DFT results

| formula | space group | case | theory | remark | substitution energy [eV] |
|---|---|---|---|---|---|
| La3YPt8 | #8 | Ca dopant on a La site (next to 4 La and 12 Pt), on 1 of 9 sublattice sites | r²SCAN+SOC | doubtful: it includes the strain energy of another functional's geometry | 0.3 |
| HfPd3Ga2 | #164 | Cu dopant on a Pd site (next to 7 Ga, 1 Hf and 6 Pd), on 1 of 18 sublattice sites | PBEsol | - | 1.2 |
| Sr3BSbO3 | #194 | Ge dopant on a Sb site, on 1 of 6 sublattice sites | PBEsol | - | 2.3 |
| La5In2As | #140 | Ge dopant on an As site, on 1 of 4 sublattice sites | r2SCAN | - | 1.0 |
| Mg2Cd3HgTe6 | P-4m2 | Bi substituting for Mg, 1 in 8 | r²SCAN+rVV10 | doubtful | 3.2 |
| purple plague (AuAl2) | #225 | Re dopant on an Au site, on 1 of 16 sublattice sites | BEEF-vdW | doubtful: it includes the strain energy of another functional's geometry | 1.4 |
| Hf3TiC4 | #12 | Mg dopant on a Ti site, on 1 of 6 sublattice sites | HSE06 | doubtful: it includes the strain energy of another functional's geometry | 5.2 |
| HfGeSi2O8 | #35 | N dopant on an O site (next to 1 Ge, 1 Hf and 1 Si), on 1 of 16 sublattice sites | SevenNet-l3i5+D3(BJ) (machine-learned potential) | - | 4.7 |